First-principles data

TiNbNi in Fddd was studied in r2SCAN meta-GGA, where its volume equals 15.1 Å³/atom.
Within r²SCAN+rVV10 with HSE06 band edges, the Co_Y defect in CsYCdSe₃ in Cmcm (in the growth limit that most favours this defect) is found to have a formation energy with Fermi level at valence band top (charge +3) of 2.01 eV, a formation energy with Fermi level at valence band top (charge +2) of 1.32 eV, a formation energy with Fermi level at valence band top (charge +1) of 1.59 eV, a formation energy with Fermi level at valence band top (charge 0) of 1.63 eV, a formation energy with Fermi level at valence band top (charge -1) of 2.64 eV and a formation energy with Fermi level at valence band top (charge -2) of 5.14 eV.
Within r²SCAN+U, magnesium manganese silicate in Pnma is found to have an energy above hull of 0.0 meV/atom and a density of 3.68 g/cm³.
amorphous Sb29Ge21S50 was studied in r²SCAN+rVV10 (remark: a learned potential made the glass), where its density equals 4.097 g/cm³, its Young's modulus equals 24.696 GPa, its mean coordination equals 2.717, its mean bond length equals 2.456 Å and its formation energy equals -0.160 eV/atom.